First-principles data

Compound	System	Method	Third- to second-order force ratio F$_{3}$/F$_{2}$ in percent at classical thermal displacements	Percentage contribution of four-phonon processes to the scattering of heat-carrying phonons	Coherence contribution to lattice thermal conductivity in percent
stannite CuZn$_{2}$GaSe$_{4}$	absolute temperature 300 K	r2SCAN meta-GGA	21	13	2